Simulation summary

MS1 predicts that Cu2Ga2STe3 (C2) has a volume of the conventional unit cell of 396.7 Å³ and a number of atoms in the cell of 16.

GAM predicts that Ga2SbTe4 (I4/m) has a cell volume (Z = 2) of 535.1 Å³ and a volume per atom of 38.22 Å³.

PET-MAD-S 1.6 (machine-learned potential) gives Ga2NP (P3m1) a cell volume V (4 atoms) of 62.34 Å³ and a volume per atom of 15.58 Å³.

r2SCAN meta-GGA predicts that Ti3Mo (Fm-3m) (remark: doubtful) has a cell volume V (Z = 4) of 264.9 Å³.

MACE-MPA-0 (machine-learned potential) predicts that HfGaAl2 (Fmmm) has a unit cell volume (Z = 4) of 269.7 Å³.

PBE0-1/3 gives Mg3CdS4 (P-4m2) a unit cell volume of 185.6 Å³ and a number of formula units Z of 1.

r2SCAN meta-GGA gives La17Sc6CrO36 (P1) a volume of the unit cell of 972.6 Å³ and a number of formula units Z of 1.

DFT (PBEsol) predicts that Ti3Ru4Ir2Al3 (P-3m1) has a unit cell volume (12 atoms) of 164.7 Å³.

r2SCAN meta-GGA gives Ti3V2MoB12 (P6/mmm) a cell volume V of 149.2 Å³, a number of formula units Z of 1 and a volume per atom of 8.290 Å³.

HSE06 hybrid DFT gives IrZnAl (I4mm) a conventional cell volume of 82.44 Å³ and a number of formula units Z of 2.

PBE0 predicts that Li15MnO7N (Pm) has a unit cell volume of 195.8 Å³ and a number of atoms in the cell of 24.

r2SCAN meta-GGA predicts that YSc2Zr3N6 (C2/m) has a conventional cell volume of 293.0 Å³ and a number of formula units Z of 2.

r2SCAN meta-GGA gives MgMoF6 (P-31c) a unit cell volume (16 atoms) of 202.8 Å³ and a volume per atom of 12.67 Å³.

PET-OMat-S (machine-learned potential) gives NiZrP2 (P4/nmm) a volume of the unit cell of 116.2 Å³ and a number of atoms in the cell of 8.

DFT-LDA gives Ga3P3H2 (R3m) a unit cell volume (hexagonal axes, Z = 3) of 397.6 Å³.

r2SCAN+rVV10 predicts that Nd5As2O10Cl (C2/m) has a cell volume of 568.4 Å³, a number of formula units Z of 2 and a volume per atom of 15.79 Å³.

DFT (PBEsol) predicts that TiTa2Nb5C4 (P3m1) has a cell volume (Z = 1) of 163.2 Å³ and a volume per atom of 13.60 Å³.

HSE06 hybrid DFT predicts that clausthalite (PbSe) has a unit cell volume of 235.1 Å³, a number of atoms in the cell of 8 and a volume per atom of 29.38 Å³.

PET-OMat-S (machine-learned potential) predicts that Fe5Co2Ni (R3m) has a unit cell volume (hexagonal axes, Z = 3) of 274.2 Å³.

r2SCAN+U gives Na2CaFeO4 (I-4) a cell volume of 215.0 Å³ and a number of atoms in the cell of 16.

DFT (PBEsol) predicts that Ag4Al3 (C2/m) has a conventional cell volume (Z = 2) of 226.1 Å³.

DFT (PBEsol) gives SnSiO4 (Pmn21) a cell volume (12 atoms) of 119.5 Å³.

r2SCAN+rVV10 predicts that PtBr4 (C2/c) has a unit-cell volume (20 atoms) of 557.0 Å³.

r2SCAN meta-GGA predicts that BaSr5O6 (C2/m) has a unit-cell volume (24 atoms) of 428.4 Å³ and a volume per atom of 17.85 Å³.